DFT results

## RbReCl6 [C2/c]
DFT-r2SCAN results
T_C: 162 K
MFA critical temperature T_c: 224 K
asymptotic Curie temperature: 224 K
spin-wave bandwidth: 84 meV

## Ir2PdMgO6 [Cmmm]
DFT-r2SCAN results
T_C: 166 K
MFA critical temperature T_c: 213 K
asymptotic Curie temperature: 213 K
spin-wave bandwidth: 230 meV